First-principles data

formula & symmetry & theory & result \\
\hline
trigonal CoNiCl6 & No. 162 & r²SCAN+rVV10 & cell volume (Z = 1) 169.9 Å³ \\
MoCrSi2 & P21 & r2SCAN meta-GGA & cell volume (8 atoms) 105.5 Å³; volume per atom 13.19 Å³ \\
SnSb4Se7 & P21/m & r²SCAN+rVV10 & cell volume 669.1 Å³; number of formula units Z 2; volume per atom 27.88 Å³ \\
TiNbRu2 & Fm-3m & MACE-MPA-0 (machine-learned potential) & cell volume (16 atoms) 244.4 Å³ \\